InRh<sub>4</sub>Mg<sub>3</sub> [R-3m, rhombohedral] was studied in r²SCAN, where its electronic density of states at the Fermi level N(E<sub>F</sub>) equals 0.42 per eV per atom.
Pt<sub>3</sub>Hf<sub>2</sub>Sc [Pmmn, orthorhombic] was studied in r²SCAN, where its electronic density of states at the Fermi level N(E<sub>F</sub>) equals 0.52 per eV per atom.
La<sub>3</sub>Ge<sub>4</sub>Si<sub>2</sub> [C2/m, monoclinic] was studied in r²SCAN, where its electronic density of states at the Fermi level N(E<sub>F</sub>) equals 0.61 per eV per atom.
Mg4IrZn [I4/mcm] was studied in r²SCAN, where its electronic density of states at the Fermi level N(E<sub>F</sub>) equals 0.44 per eV per atom.
Within r²SCAN+rVV10, Ta<sub>4</sub>CsS<sub>8</sub> [R-3m, rhombohedral] is found to have an electronic density of states at the Fermi level N(E<sub>F</sub>) of 0.58 per eV per atom.
Within r²SCAN, Al<sub>6</sub>PdSr<sub>2</sub> [P-3m1, trigonal] is found to have an electronic density of states at the Fermi level N(E<sub>F</sub>) of 0.42 per eV per atom.
Y2MnGa6 [Fm-3m, No. 225] was studied in r²SCAN, where its electronic density of states at the Fermi level N(E<sub>F</sub>) equals 0.25 per eV per atom.
Ac<sub>2</sub>BaK<sub>3</sub>O<sub>6</sub> [C2/m, monoclinic] was studied in r²SCAN, where its electronic density of states at the Fermi level N(E<sub>F</sub>) equals 0.56 per eV per atom.